Simulation summary

Within PET-OMat-S (machine-learned potential), TaCuSe₂ (space group P6₃mc) is found to have a cell volume V of 151.8 Å³ and a number of atoms in the cell of 8.
SrRh₂SiAs (space group I4mm) was studied in optB88-vdW, where its cell volume equals 189.3 Å³ and its number of atoms in the cell equals 10.
Within PBE, B₄C₃ (space group R3̄m) is found to have a unit cell volume (hexagonal axes) of 133.2 Å³, a number of atoms in the cell of 21 and a volume per atom of 6.344 Å³.
Within GFN1-xTB (tight binding), ordered In₀.₅Al₀.₅P (space group P4̄m2) is found to have a unit cell volume of 95.00 Å³ and a number of atoms in the cell of 4.
Within r2SCAN, Cu₄Au₃Ga (space group Immm) is found to have a volume of the unit cell of 228.3 Å³ and a number of atoms in the cell of 16.
V₂MoSi₂ (space group P4/mbm) was studied in HSE06, where its unit cell volume (Z = 2) equals 132.0 Å³ and its volume per atom equals 13.20 Å³.
Within HSE06, Ti₃C₂ (space group R3̄c) is found to have a volume of the unit cell (hexagonal axes) of 352.2 Å³ and a number of atoms in the cell of 30.
Within PET-OMat-S (machine-learned potential), ordered Ga₀.₇₅Al₀.₂₅P (space group I4̄2m) is found to have a unit cell volume (16 atoms) of 334.0 Å³ and a volume per atom of 20.87 Å³.
Fe9Zn (space group Cmmm) was studied in r2SCAN, where its cell volume V (20 atoms) equals 238.6 Å³ and its volume per atom equals 11.93 Å³.
Within PET-OMat-S (machine-learned potential), BaCaNi (space group P2₁/m) is found to have a unit-cell volume of 210.4 Å³, a number of atoms in the cell of 6 and a volume per atom of 35.07 Å³.
Mo₄GaAlC₂ (space group P6̄m2) was studied in r2SCAN, where its unit cell volume equals 105.8 Å³ and its number of atoms in the cell equals 8.
Within r2SCAN, AlNbO₄ (space group P2₁2₁2) is found to have a unit cell volume of 122.0 Å³ and a number of formula units Z of 2.
Sn3GeO8 (space group Immm) was studied in PBEsol, where its conventional cell volume equals 275.6 Å³ and its number of formula units Z equals 2.
Na₂PdCl₆ (space group R3̄) was studied in HSE06+D3, where its unit cell volume (hexagonal axes, 27 atoms) equals 604.8 Å³.
Within SevenNet-l3i5 (machine-learned potential), Cu₂ZnSnS₄ (space group Aem2) is found to have a volume of the unit cell of 661.2 Å³ and a number of formula units Z of 4.
InAlO3 (space group C2/m) was studied in PBEsol, where its volume of the unit cell (20 atoms) equals 236.8 Å³ and its volume per atom equals 11.84 Å³.
SrCa₂Sn₂O₇ (space group Cmc2₁) was studied in r2SCAN+rVV10, where its cell volume equals 639.4 Å³ and its number of atoms in the cell equals 48.
Ga₄As₃Sb (space group Amm2) was studied in PBEsol, where its unit cell volume equals 386.4 Å³ and its number of formula units Z equals 2.
Within PET-OMat-S+D3(BJ) (machine-learned potential), Mg2Cl3Br (space group Pmm2) is found to have a volume of the unit cell of 162.5 Å³ and a number of atoms in the cell of 6.
NaCa6GdF16 (space group P-6m2) was studied in PBE0, where its unit cell volume equals 304.6 Å³, its number of formula units Z equals 1 and its volume per atom equals 12.69 Å³.
Within PBEsol, Zr₃SiAs (space group Cmcm) is found to have a unit cell volume of 405.9 Å³ and a number of formula units Z of 4.
Within PET-MAD-S 1.6 (machine-learned potential), ordered Ga₀.₂In₀.₈As (space group Cm) is found to have a unit cell volume (20 atoms) of 544.8 Å³ and a volume per atom of 27.24 Å³.
TiIn (space group P4/mmm) was studied in PBE, where its conventional cell volume equals 38.78 Å³ and its number of formula units Z equals 1.
Within PBEsol, MnPdCo₃Ni₃ (space group Pm) is found to have a volume of the conventional unit cell of 90.15 Å³ and a number of atoms in the cell of 8.
Within r2SCAN, CsNiAs (space group Pnma) is found to have a unit-cell volume (12 atoms) of 368.3 Å³.
LiCu₃ZrSe₄ (space group P4̄3m) was studied in PBEsol, where its cell volume V equals 189.1 Å³ and its number of atoms in the cell equals 9.
BaPd₂Ge (space group R3̄m) was studied in r2SCAN, where its unit cell volume (hexagonal axes, Z = 3) equals 281.8 Å³.
Within r2SCAN, Cs₂TcF₆ (space group P3̄m1) is found to have a unit cell volume of 169.4 Å³, a number of atoms in the cell of 9 and a volume per atom of 18.82 Å³.
Zr₆ON (space group R32) was studied in r2SCAN, where its volume of the unit cell (hexagonal axes, Z = 6) equals 870.2 Å³.
rock-salt InN (space group Fm3̄m) was studied in PW91, where its cell volume V (8 atoms) equals 103.5 Å³.
Within r2SCAN+U, Nb₃MoO₈ (space group Cm) is found to have a unit cell volume of 333.1 Å³ and a number of formula units Z of 2.
Within r2SCAN, Cs₂TiSnMo₂O₈(AsO₄)₂ (space group P1̄) is found to have a unit cell volume of 428.4 Å³ and a number of atoms in the cell of 24.